Formula & Symmetry & Method & Remark & Result \\
\hline
Cu2ZnHfSe4 & I-4 & PBEsol & - & volume of the conventional unit cell 358.6 Å³; number of atoms in the cell 16; volume per atom 22.41 Å³ \\
NiSe2 & C2/m & r²SCAN & - & volume of the unit cell (18 atoms) 322.4 Å³ \\
FeS & P63mc & PBE & doubtful & conventional cell volume (4 atoms) 60.30 Å³ \\
MoP4 & C2/c & TM & - & unit cell volume 318.7 Å³; number of atoms in the cell 20 \\